DFT results

r2SCAN meta-GGA run on Ca8In2Ge in C2/m finished: density of states at the Fermi energy = 0.38 per eV per atom
DD-r2SCANH with spin-orbit coupling run on F2 S3 Sn1 Sr2 in #62, on the r2SCAN structure finished: theoretical VBM–CBM gap = 4.06 eV; vs experiment: F2 S3 Sn1 Sr2 (orthorhombic): band gap = 3.06 eV
HSE06 hybrid DFT run on Ge8 Se1 Te7 in #160 finished: theoretical VBM–CBM gap = 0.62 eV
r2SCAN+U run on B6 Co1 O12 Ra2 in #148 finished: hull distance = 0.0 meV/atom, mass density = 5.08 g/cm3, formation energy E_f calculated with spin–orbit coupling (SOC) = -2.734 eV per atom